At the r2SCAN+U+rVV10 shifted to the HSE06 gap level, KCdCoCl5 (C2/c) shows an onset of direct absorption at 1 per μm of 4.71 eV, a theoretical onset above band gap of 0.16 eV, an onset of direct absorption at 10 per μm of 4.79 eV, a direct absorption at 589 nm of 0.00 per μm and an efficiency of an ideal solar cell 0.5 μm thick by direct absorption of 0.0 %.